| Compound | Space group | Functional | Result |
|---|---|---|---|
| LiPdCu4 | Pmma | r2SCAN meta-GGA | unit-cell volume (12 atoms) 145.3 Å³ |
| hexagonal mercury oxide | - | DFT-LDA | unit-cell volume 85.55 Å³; number of formula units Z 3; volume per atom 14.26 Å³ |